compound  symmetry  functional  conventional cell volume [Å³]  number of formula units Z
LiIrH<sub>8</sub>  I-4  r²SCAN+D4  173.8  2